formula, space group, functional, result
MgScCu4, F-43m, LDA, cell volume 329.9 Å³; number of formula units Z 4
AgTe, F-43m, PBE+D3(BJ), cell volume (Z = 4) 247.0 Å³